Compound	Symmetry	Theory	Remark	Energy of formation [eV per atom]
Na2PdNiH6	#164	BLYP	doubtful: it includes the strain energy of another functional's geometry	-0.16
LaGaAl	C2/m	DFT (r2SCAN)	-	-0.63